Calculated properties

AgIn₂ in C2/m; PBEsol; unit cell volume (Z = 2): 129.5 Å³; volume per atom: 21.58 Å³
Hf₂MoPt in Fm3̄m; HSE06; unit cell volume (16 atoms): 285.1 Å³
Ba₄CaO₅ in I4/m; rigid-ion Morse (force field); unit cell volume: 385.5 Å³; number of formula units Z: 2
TaWPd₆ in Cmmm; EAM (force field); cell volume: 251.2 Å³; number of atoms in the cell: 16
HfMn₂Ni₉ in P4/mmm; PET-OMat-S (machine-learned potential); unit cell volume (12 atoms): 141.6 Å³
ScNb2Mg in P4/mmm; PET-OMat-S (machine-learned potential); volume of the conventional unit cell (4 atoms): 78.90 Å³
FeCo2Sn in P4/mmm; PBEsol; volume of the unit cell (Z = 1): 51.50 Å³
V₂MoRu in Fm3̄m; r²SCAN+rVV10; unit cell volume (Z = 4): 218.4 Å³
Be₂Al₄BC₃ in R3̄m; r2SCAN; volume of the unit cell (hexagonal axes): 314.1 Å³; number of atoms in the cell: 30
BaRu2P2 in Fmmm; MACE-MPA-0 (machine-learned potential); unit cell volume: 406.7 Å³; number of atoms in the cell: 20
LiSrLa₃ZnSb₂O₁₂ in P1; r2SCAN; conventional cell volume: 256.8 Å³; number of atoms in the cell: 20
Y₂HgO₄ in Fd3̄m; r²SCANh; cell volume (56 atoms): 879.2 Å³
RbBiSe₂ in R3̄m; r²SCAN+rVV10; unit cell volume (hexagonal axes, 12 atoms): 379.6 Å³
RbSr₂BiO₅ in Immm; r2SCAN; unit cell volume: 310.7 Å³; number of atoms in the cell: 18
InAlO₃ in R3; SevenNet-0 (machine-learned potential); unit cell volume (hexagonal axes, Z = 6): 335.9 Å³; volume per atom: 11.20 Å³
MgZr₆Al in P4/mmm; PET-OMat-S (machine-learned potential); unit cell volume: 173.8 Å³; number of atoms in the cell: 8; volume per atom: 21.72 Å³
CaHgO₂ in P6₃/mmc; HSE06; cell volume: 139.7 Å³; number of formula units Z: 2
TiCo in Pm3̄m; MACE-MPA-0 (machine-learned potential) (remark: not the ground state); unit cell volume: 26.54 Å³; number of atoms in the cell: 2; volume per atom: 13.27 Å³
PdAg₃ in I4/mmm; r2SCAN; unit cell volume: 132.8 Å³; number of formula units Z: 2; volume per atom: 16.60 Å³
Ti₄NiZn₃ in P4/mmm; r2SCAN; unit cell volume (8 atoms): 119.6 Å³
WPt₃ in I4/mmm; r2SCAN; unit-cell volume (8 atoms): 122.0 Å³
Na2Sr(OH)2S·6H2O in Cm; r²SCAN+rVV10; volume of the unit cell (52 atoms): 490.4 Å³
CdZn3Se3Te in R3m; Stillinger-Weber (force field); unit cell volume (hexagonal axes): 609.9 Å³; number of formula units Z: 3; volume per atom: 25.41 Å³
orthorhombic Ba2SiO4 in Pnma; vdW-DF-cx; volume of the conventional unit cell (Z = 4): 438.8 Å³